{"formula": "ScRh4", "sg": "I4/m", "xc": "r2SCAN", "mean Bader charge (Sc) [e]": 1.59, "mean Bader charge (Rh) [e]": -0.40}
{"formula": "AgPtF6", "sg": "P-1", "xc": "r2SCAN", "mean phonon frequency [cm-1]": 279, "Debye temperature of the mean phonon frequency [K]": 535, "widest phonon gap [cm-1]": 153, "zero point energy [meV/atom]": 51.8, "isochoric specific heat at 298 K [J/(g K)]": 0.398}
{"formula": "Pnma TiSi(110) on Pnma Sr3SiO(100)", "xc": "r2SCAN+rVV10", "remark": "this method failed a lab check: work of separation", "work of separation [J/m²]": 1.54}
{"formula": "tetragonal Ni12FeAs3", "sg": "P4/mmm", "xc": "r2SCAN", "magnetic moment [μB per atom]": 0.57}
{"formula": "hexagonal Fe3Sc2Si", "sg": "P63/mmc", "xc": "r2SCAN", "highest mode slope [cm-1/GPa]": 5.9, "highest mode Gruneisen parameter": 2.03, "least Gruneisen parameter of modes from 50 cm-1": 0.57, "bulk modulus [GPa]": 125}
{"formula": "cubic SnZr3O8", "sg": "P-43m", "xc": "PBEsol", "shear modulus [GPa]": 53, "Young's modulus [GPa]": 148}
{"formula": "triclinic C12H8AgF6N6P", "sg": "P-1", "xc": "r2SCAN+rVV10", "theoretical band gap [eV]": 0.52}
{"formula": "orthorhombic Zn5Au5Sr2", "sg": "Pmmm", "xc": "r2SCAN", "nearest neighbours (Au–Zn) [Å]": 2.66, "nearest neighbours (Au–Au) [Å]": 2.83, "nearest neighbours (Sr–Au) [Å]": 3.13}
{"formula": "Mg5TeSe4", "sg": "I-4m2", "xc": "r2SCAN", "powder d [pm/V]": 3.73, "largest d with pump and harmonic polarised alike [pm/V]": 5.10, "Miller ratio [pm/V]": 0.093}
{"formula": "cubic NiScLiSi", "sg": "F-43m", "xc": "r2SCAN", "formation energy [eV per atom]": -0.67}
{"formula": "tetragonal CuPdNi2Mn2", "sg": "I4mm", "xc": "r2SCAN", "formation energy [eV per atom]": -0.22}
{"formula": "monoclinic CoMnSi2", "sg": "P21", "xc": "r2SCAN+DMFT at 600 K with a fixed double counting, paramagnetic", "paramagnet's gap by DMFT [eV]": 0.0}